DFT results

1. orthorhombic magnesium rhodium phosphide MgRh2P [Pnma]: r2SCAN density 7.59 g/cm³, energy above competing phases -3 meV/atom, cohesive energy 4.78 eV/atom, states at Fermi level 0.37 per eV per atom